| crystal | space group | functional | result |
|---|---|---|---|
| BaZnH4 | F-43m | DFT (r2SCAN) | V/N 15 Å³ per atom |
| YbCuTeF | P4/nmm | DFT (r2SCAN) | density 8.50 g/cm3; E_coh per atom 4.23 eV per atom |
| Ni2ZnAl | P4/mmm | DFT (r2SCAN) | K_0 173 GPa |
| Ti2AgAl | I4/mmm | PET-OMat-S (machine-learned potential) | K_0 107 GPa |